Simulation summary

| Crystal | Symmetry | Case | Method | Remark | Result | experiment |
|---|---|---|---|---|---|---|
| SrRhBi | #11 | - | PBEsol+DMFT | - | electronic heat capacity coefficient γ 4.563 mJ/(mol K²) | - |
| Co₂VSe₄ | #12 | - | r2SCAN | - | energy above hull 40 meV/atom; cohesive energy 4.00 eV/atom; states at Fermi level 0.37 per eV per atom; unenhanced Sommerfeld coefficient 6.09 mJ/(mol K²); density 6.54 g/cm³ | - |
| Ca₃(SeO₄)(TeO₃)₂ | #4 | - | r2SCAN | - | vibrational entropy (50 K) 37 J/(mol K); vibrational entropy (100 K) 114 J/(mol K); vibrational entropy (200 K) 258 J/(mol K); vibrational entropy (298 K) 371 J/(mol K); vibrational entropy (600 K) 610 J/(mol K); vibrational entropy (1000 K) 803 J/(mol K) | - |
| HfIr₂Al₃ | #26 | - | r2SCAN | - | energy above hull 109 meV/atom; cohesive energy 6.10 eV/atom; states at Fermi level 0.32 per eV per atom; unenhanced Sommerfeld coefficient 4.56 mJ/(mol K²); density 11.37 g/cm³; formation energy with spin-orbit coupling -0.863 eV/atom | - |
| Hf₅Fe₄In | #123 | - | r2SCAN | - | energy above hull 85 meV/atom; cohesive energy 5.43 eV/atom; states at Fermi level 0.47 per eV per atom; unenhanced Sommerfeld coefficient 11.1 mJ/(mol K²); density 12.15 g/cm³; formation energy with spin-orbit coupling -0.154 eV/atom | - |
| Ho₃Ir₃Ga₈ | #71 | - | r2SCAN | 4f levels left out | energy above hull 60 meV/atom; states at Fermi level 0.43 per eV per atom; unenhanced Sommerfeld coefficient 14.1 mJ/(mol K²); density 10.91 g/cm³; formation energy with spin-orbit coupling -0.745 eV/atom | - |
| B2 NiGa | #221 | - | PBEsol+DMFT | - | electronic heat capacity coefficient γ 2.144 mJ/(mol K²) | - |
| amorphous Ni-Si-Mo (23 at.% Si and 21 at.% Mo, balance Ni) | - | - | r2SCAN | a learned potential made the glass | vibrational entropy at 300 K 3.38 k_B per atom; zero-point energy 40.7 meV/atom | - |
| RhIr₅ | #65 | - | r2SCAN | - | energy above hull 1 meV/atom; cohesive energy 6.86 eV/atom; states at Fermi level 0.89 per eV per atom; unenhanced Sommerfeld coefficient 12.54 mJ/(mol K²); density 20.86 g/cm³; formation energy with spin-orbit coupling -0.022 eV/atom | - |
| InS | Pnnm | - | r2SCAN | - | mean Grüneisen parameter at 300 K 0.278; heat capacity at constant pressure at 300 K 46.36 J/(mol K); entropy at 298.15 K 69.32 J/(mol K) | heat capacity 48.1 J/(mol K) (298 K), standard entropy 67 J/(mol K) (298.15 K) |
| AgCr(PO₄)₂ | #2 | - | r2SCAN+U | - | isochoric heat capacity (50 K) 29 J/(mol K); isochoric heat capacity (100 K) 77 J/(mol K); isochoric heat capacity (200 K) 152 J/(mol K); isochoric heat capacity (298 K) 198 J/(mol K); isochoric heat capacity (600 K) 262 J/(mol K); isochoric heat capacity (1000 K) 284 J/(mol K) | - |
| V₂MoGe₆ | #21 | (001) surface, 6.6 Å film | PBEsol+DMFT | - | electronic heat capacity coefficient γ 64.332 mJ/(mol K²) | - |
| V₂MoS₂Se₄ | #156 | - | PBEsol+DMFT | - | electronic heat capacity coefficient γ 28.089 mJ/(mol K²) | - |
| In₄Ga₃Sn₂ | #15 | - | r2SCAN | - | energy above hull 87 meV/atom; cohesive energy 2.65 eV/atom; states at Fermi level 0.39 per eV per atom; unenhanced Sommerfeld coefficient 8.28 mJ/(mol K²); density 6.82 g/cm³; formation energy with spin-orbit coupling 0.088 eV/atom | - |
| ZrV₂Ga₄ | #139 | - | PBEsol+DMFT | - | electronic heat capacity coefficient γ 5.474 mJ/(mol K²) | - |
| amorphous Al56Hf33Si11 oxynitride with 50% N | - | - | r2SCAN+rVV10 | a learned potential made the glass | vibrational entropy at 300 K 1.86 k_B per atom; zero-point energy 85.8 meV/atom | - |